Rh2Pt3 in I4/mmm | PBEsol | unit cell volume 144.1 Å³ | number of atoms in the cell 10
LaPdZnSi$_{2}$ in No. 119 | optB88-vdW | volume of the conventional unit cell (10 atoms) 187.1 Å³
alpha-aluminum orthoarsenate | PBE+D3(BJ) | conventional cell volume 241.5 Å³ | number of formula units Z 3 | volume per atom 13.42 Å³
Na$_{2}$AsS$_{3}$ in No. 12 | HSE06 | volume of the unit cell 585.4 Å³ | number of atoms in the cell 24 | volume per atom 24.39 Å³
K$_{2}$O$_{8}$IBr in No. 119 | r2SCAN | volume of the unit cell 425.9 Å³ | number of formula units Z 2
Mg$_{2}$Zn$_{2}$Te$_{3}$I$_{2}$ in No. 119 | r2SCAN+rVV10 | unit-cell volume (18 atoms) 598.1 Å³ | volume per atom 33.23 Å³
Ba6Sr7Hg(O2)14 in P-1 | r2SCAN | cell volume V (42 atoms) 656.5 Å³
antipolar orthorhombic hafnium dioxide | r2SCAN | unit-cell volume (24 atoms) 261.6 Å³
MgCd2As2 in P-3m1 | PBEsol | conventional cell volume 109.2 Å³ | number of formula units Z 1
Cd$_{2}$SnS$_{4}$ in No. 121 | PBEsol | unit-cell volume (14 atoms) 360.7 Å³
CoNiSn$_{3}$ in No. 62 | r2SCAN | unit cell volume 369.4 Å³ | number of atoms in the cell 20 | volume per atom 18.47 Å³
MoIr2Zn in P4/mmm | PBEsol | cell volume V (4 atoms) 56.16 Å³ | volume per atom 14.04 Å³
β-Ti3Au in Pm-3n | BLYP | unit-cell volume 138.3 Å³ | number of atoms in the cell 8 | volume per atom 17.29 Å³
Mg$_{2}$ZnAs$_{2}$ in No. 156 | r2SCAN+rVV10 | volume of the conventional unit cell 98.70 Å³ | number of atoms in the cell 5
Sn5Zn3S7Se in P3m1 | PET-OMat-S (machine-learned potential) | unit cell volume (16 atoms) 468.9 Å³
tantalum monoarsenide in No. 109 | PET-OMAD-S (machine-learned potential) | volume of the unit cell 136.6 Å³ | number of atoms in the cell 8